DFT results

* (101) tetragonal Nb₂CoOsSn₂ surface in I-42d: r²SCAN work function φ 4.3 eV
* (011) orthorhombic Zr₃SiC surface in Cmcm, terminated by 2 Zr, with Zr beneath: r²SCAN work function φ 3.6 eV
* (10-11) beta-niobium subnitride surface in P-31m: r²SCAN work function φ 3.4 eV
* (010) orthorhombic Pt₅Ag surface in Cmmm, thickness t = 11.8 Å: r²SCAN work function φ 5.7 eV
* (211) cubic Fe₇Pt surface in Im-3m, terminated by a half layer of Fe, with Fe₃Pt beneath: r²SCAN work function φ 4.4 eV
* Fr2WBr6, (111) film, about 12 Å thick (on the ordered crystal's own axes), with Cl for the outermost Br: r²SCAN work function φ 3.8 eV
* (110) tetragonal Ca₅Ag₂Ga surface in I4/mcm, terminated by a half layer of Ca₄Ag₂, with Ag beneath: r²SCAN work function φ 2.6 eV
* Sr2Pt4Ga3Al in P-4m2, (101) surface, ending in 2 Sr over PtAl: r²SCAN work function φ 2.2 eV
* (001) orthorhombic BaSn surface in Cmcm, terminated by a half layer of BaSn, with BaSn beneath: r²SCAN work function φ 2.9 eV
* (100) monoclinic Cu₆Sn₅ surface in C2/c: r²SCAN work function φ 4.5 eV
* (101) tetragonal La₂Y₂Sn₂O surface in I4/mmm, terminated by a half layer of YO, with La beneath: r²SCAN work function φ 2.5 eV
* (10-11) hexagonal Ca₂RhAl₃ surface in P6₃/mmc, Ca-terminated, with Ca and 2 Al beneath: r²SCAN work function φ 2.4 eV
* (001) monoclinic FePTe surface in P2₁/c, thickness t = 5.5 Å: EV93 work function φ 4.0 eV
* (10-11) hexagonal YFeCo₃B surface in P6/mmm, Fe-terminated, with Co beneath: r²SCAN work function φ 4.2 eV
* (111) B2 MgPd surface, terminated by a half layer of Pd, with Mg beneath: r²SCAN work function φ 4.0 eV
* (0001) Ti₂InN MAX phase surface, Ti-terminated, with N beneath: r²SCAN work function φ 4.8 eV